Calculated properties

HSE06 gives Cu2CdSiTe2S2 (C2, No. 5) a unit cell volume (Z = 2) of 376.5 Å³.
PBEsol gives SmLaRh2Pt2 (Imm2) a cell volume V (12 atoms) of 221.0 Å³.
PET-OMat-S (machine-learned potential) gives W2FePt9 (P4/mmm) a cell volume V of 184.7 Å³ and a number of atoms in the cell of 12.
PBEsol gives Zr2Rh (I4/mmm, No. 139) a unit cell volume of 112.1 Å³ and a number of atoms in the cell of 6.